Compound  Space group  Theory  Result
TlICl<sub>2</sub>  P6<sub>3</sub>/mmc, no. 194  r2SCAN+rVV10  nearest neighbours (I–Cl) 2.57 Å; nearest neighbours (Tl–Cl) 3.18 Å
monoclinic terbium oxyhydroxide  -  DFT (r2SCAN)  nearest neighbours (O–H) 0.96 Å; nearest neighbours (Tb–O) 2.28 Å
Fe13Ti7O30  P1  r2SCAN+U  nearest neighbours (Ti–O) 1.83 Å; nearest neighbours (Fe–O) 1.89 Å
CuAgZn<sub>2</sub>  I-4m2, no. 119  DFT (r2SCAN)  nearest neighbours (Ag–Zn) 2.64 Å; nearest neighbours (Cu–Zn) 2.64 Å